Simulation summary

Pt$_6$Ru$_3$La$_{14}$ in No. 156 was studied in DFT-r2SCAN, where its 5d-projected local density of states at the Fermi level per eV per lanthanum atom equals 1.03, its 4f-projected local density of states at the Fermi level per eV per lanthanum atom equals 0.092, its 4d-projected local density of states at the Fermi level per eV per ruthenium atom equals 0.27 and its 5d-projected local density of states at the Fermi level per eV per platinum atom equals 0.11. ZnNi$_2$Zr$_2$ in No. 71 was studied in DFT-r2SCAN, where its 4d-projected local density of states at the Fermi level per eV per zirconium atom equals 1.14, its 3d-projected local density of states at the Fermi level per eV per nickel atom equals 0.59 and its 3d-projected local density of states at the Fermi level per eV per zinc atom equals 0.014.